Simulation summary

r²SCAN run on K2Cu (space group P6/mmm) finished: unit-cell volume = 107.8 Å³, number of formula units Z = 1
PET-OMat-S (machine-learned potential) run on Ni6CoPd (space group P4/mmm, no. 123) finished: unit-cell volume = 91.18 Å³, number of formula units Z = 1, volume per atom = 11.40 Å³
PET-MAD-S 1.6 (machine-learned potential) run on Zn4ZrY (space group F-43m, no. 216) finished: unit-cell volume (Z = 4) = 417.6 Å³
r²SCAN run on Sc2CAs (space group P63/mmc) finished: unit-cell volume (8 atoms) = 130.2 Å³
rigid-ion Morse (force field) run on Zr3GeO8 (space group I-42m) finished: unit-cell volume = 265.9 Å³, number of atoms in the cell = 24
r2SCAN+rVV10 run on HoDyCBr2 (space group P3m1, no. 156) finished: unit-cell volume = 116.6 Å³, number of formula units Z = 1
HSE06 run on Pb3Fe2Mn (space group Cmmm, no. 65) finished: unit-cell volume (Z = 2) = 268.2 Å³
r2SCAN+rVV10 run on Ru3La3Ba2 (space group P63/mcm, no. 193) finished: unit-cell volume = 460.2 Å³, number of atoms in the cell = 16, volume per atom = 28.76 Å³
rVV10 run on P2Te3 (space group C2/m, no. 12) finished: unit-cell volume (20 atoms) = 568.8 Å³
r²SCAN run on Sn2Ti (space group Fddd, no. 70) finished: unit-cell volume (24 atoms) = 501.7 Å³
PBEsol run on CdHgSe2 (space group Imma) finished: unit-cell volume (32 atoms) = 732.3 Å³
r2SCAN+rVV10 run on Sn4Ga2Au2SrBa (space group Amm2, no. 38) finished: unit-cell volume = 506.9 Å³, number of formula units Z = 2
HSE12s run on Ti12C3ON2 (space group Cmm2, no. 35) finished: unit-cell volume = 444.9 Å³, number of formula units Z = 2
PET-MAD-S 1.6 (machine-learned potential) run on ordered Sc0.75Al0.25N (space group R-3m, no. 166) finished: unit-cell volume (hexagonal axes, 24 atoms) = 252.1 Å³
r²SCAN run on ZnNiSm4 (space group F-43m, no. 216) finished: unit-cell volume (96 atoms) = 2461 Å³, volume per atom = 25.64 Å³
r²SCAN run on GaPu (space group I4/mmm, no. 139) finished: unit-cell volume = 354.8 Å³, number of atoms in the cell = 16, volume per atom = 22.17 Å³